DFT (r2SCAN) predicts that Ba2 In1 Pt6 Si1 (#12) has an elastic stiffness constant C11 of 137 GPa, an elastic stiffness constant C12 of 81.5 GPa, an elastic stiffness constant C13 of 77.1 GPa, an elastic stiffness constant C22 of 156 GPa, an elastic stiffness constant C23 of 76.6 GPa and an elastic stiffness constant C33 of 140 GPa.
DFT (r2SCAN) gives Co2 Ga1 Pr1 (#10) a MFA critical temperature neglecting the 4f magnetic moments of 620 K and a Weiss constant θ without 4f-electron moments of 160 K.